Computed values

Formula, Space group, Case, Method, Electronic DOS in a window of about ±0.2 eV centered on the Fermi energy [states/eV per atom]
SnNS3, R-3, -2.4% [11-20] uniaxial strain, HSE06, 0.150
GeCu, P63/mmc, -, HSE06, 0.284